Compound; Symmetry; Method; Calculated band-gap energy (incl. SOC) [eV]
Y₄IrSe₃; Cmmm; DFT-r2SCAN; 0.00